1. Al2Rh2Co2MnTi (P-4m2): DFT-r2SCAN field gradient Vzz (Ti) 0.34 ×10²¹ V/m², field gradient's asymmetry (Ti) 0.00, quadrupole coupling size (Ti) 2.02 MHz, highest NQR line (Ti) 0.433 MHz, field gradient Vzz (Mn) -0.37 ×10²¹ V/m², field gradient's asymmetry (Mn) 0.00